According to r2SCAN, CrRh5Pt2 (space group I4/mmm) has an average interband ε₂ between 800 and 2500 nm of 76. At the DD-RSH-CAM level, H at an interstitial site (Hᵢ) in KNa₂P₃O₉ (space group P1̄, no. 2) shows a (−1/+1) transition level above the valence band of 6.31 eV and a (−1/+1) transition level below the conduction band of 4.06 eV. At the r2SCAN+rVV10 level, melt-quenched amorphous Sb–Se (41 at.% Sb and 59 at.% Se) (remark: a learned potential made the glass) shows a mass density of 5.23 g/cm³. At the r2SCAN level, Mg₃Hg₂SeTe₄ (space group R3m, no. 160) shows an average volume per atom of 33 A^3/atom. At the r2SCAN+U shifted to the HSE06 gap level, 2H-silver iron oxide (space group P6₃/mmc, no. 194) shows a refractive index perpendicular to the c axis at 589 nm of 2.71 and a refractive index along the c axis at 589 nm of 2.57. At the r2SCAN+U level, a neutral Y vacancy (V_Y) in orthorhombic YFO (Y-rich) shows a change in net magnetic moment of 1 μB. According to r2SCAN with HSE06 band edges, a Fe substitutional on Al (Fe_Al) in Ca₃AlN₃ (calcium aluminum nitride) (space group P2₁/c, no. 14) (remark: further charges may be stable) has a ZPL energy for electron capture by the +1 charge state of 2.22 eV, a reorganization energy for electron capture by the q = +1 defect of 0.71 eV, a mean phonon energy Eph for capture of an electron by the +1 charge state of 74 meV, a lower-bound estimate of the Huang–Rhys parameter S for electron trapping in charge state +1 of 9.6 and an Eem (radiative e⁻ capture, initial charge +1) of 1.52 eV. At the r2SCAN level, a (001)-oriented surface of Zr₂CoH₅ (zirconium cobalt hydride) (space group P4/ncc, no. 130) (terminated by 4 Zr, with 4 H and Co beneath) shows a work function Φ of 3.6 eV.